Formula; Space group; Case; Method; Result
hcp holmium; -; (10-10)-oriented surface, terminated by Ho over Ho; r2SCAN; surface energy 1.13 J/m2
rhombohedral CaYPS; R3m, #160; -; r2SCAN; "energy above hull 84 meV/atom; cohesive energy 5.22 eV/atom; density 3.42 g/cm³"